Q: What does HSE06 give for Rb$_{2}$H$_{2}$Te (010) (C2/c) (thickness t = 11.8 Å)?
A: The slab thickness d between the centres of the outermost atoms is 10.37 angstrom and the separation of the closest pair of atoms is 0.750 angstrom.